[r2SCAN] Ba2MgPt2 (#71): convex hull distance ΔE_hull = 82 meV per atom, cohesive energy per atom = 4.16 eV per atom, density of states at the Fermi level = 0.60 per eV per atom, unrenormalised electronic heat capacity coefficient = 7.15 mJ/(mol K²), mass per unit volume = 8.33 g/cm3, ΔHf (incl. SOC) = -0.691 eV per atom
[r2SCAN] Al3GaO6 (#148): vibrational entropy S_vib at T = 50 K = 2 J/(mol K), vibrational entropy S_vib at T = 100 K = 14 J/(mol K), vibrational entropy S_vib at T = 200 K = 62 J/(mol K), vibrational entropy S_vib at T = 298 K = 117 J/(mol K), vibrational entropy S_vib at T = 600 K = 255 J/(mol K), vibrational entropy S_vib at T = 1000 K = 373 J/(mol K)